Simulation summary

According to r2SCAN, orthorhombic Ca2La2Y3 in Cmmm has a ΔEf of 0.10 eV/atom.
At the r2SCAN level, orthorhombic CsCuScS3 in Cmcm shows a ΔEf of -1.42 eV/atom.
At the BEEF-vdW level, orthorhombic Ti3MoC3 in Cmcm (remark: doubtful: it includes the strain energy of another functional's geometry) shows a ΔEf of -0.69 eV/atom.
According to r2SCAN+rVV10, Sr3SnS4 in Cmmm has a ΔEf of -1.95 eV/atom.
At the r2SCAN level, monoclinic RbYW2O8 in C2/c shows a ΔEf of -2.77 eV/atom.
At the HSE06 level, rhombohedral Mg2MnWO6 in R3 shows a ΔEf of -2.40 eV/atom.
According to LDA, hexagonal Ti3Pd3Ge2Si in P-62m (remark: doubtful: it includes the strain energy of another functional's geometry) has a ΔEf of -0.80 eV/atom.
According to r2SCAN, hexagonal Mg3Rh2PtZn3 in P-62m has a ΔEf of -0.44 eV/atom.
According to r2SCAN, orthorhombic PdAsO4 in Pnc2 has a ΔEf of -0.83 eV/atom.
According to SevenNet-l3i5 (machine-learned potential), monoclinic Rb5AgC2O6F2 in Pm has a ΔEf of -1.77 eV/atom.
According to HSE06, cubic HfZr3Co4Pd4In4 in P-43m (remark: doubtful: it includes the strain energy of another functional's geometry) has a ΔEf of -0.73 eV/atom.
At the rVV10 level, monoclinic C14H24CoN2O15As4 in C2/c shows a ΔEf of -0.56 eV/atom.
According to r2SCAN, tetragonal Nb5Ge3 in I4/mcm has a ΔEf of -0.54 eV/atom.
According to r2SCAN, InAlCl4 in P212121 has a ΔEf of -1.57 eV/atom.
According to r2SCAN+rVV10, CrNbRuSe6 in P-1 has a ΔEf of -0.71 eV/atom.
At the r2SCAN level, orthorhombic Y3Co3Ni in Cmcm shows a ΔEf of -0.13 eV/atom.
According to r2SCAN, Rh2NbGa in P4/mmm has a ΔEf of -0.65 eV/atom.
According to r2SCAN+rVV10, CoAl5 in I4/mcm has a ΔEf of -0.22 eV/atom.
According to r2SCAN+U, monoclinic Cs3CuCd2F9 in C2/m has a ΔEf of -2.61 eV/atom.
At the r2SCAN level, cubic Sc7ZrN8 in Fm-3m shows a ΔEf of -2.18 eV/atom.
At the r2SCAN level, cubic ScCuAuIn in F-43m shows a ΔEf of -0.51 eV/atom.
At the r2SCAN+rVV10 level, orthorhombic Y2SbSe in Pmmn shows a ΔEf of -1.73 eV/atom.
At the r2SCAN level, β-NaFeO2-type LiGaS2 shows a ΔEf of -1.19 eV/atom.
According to r2SCAN, Ti6O2N in P-31m has a ΔEf of -1.79 eV/atom.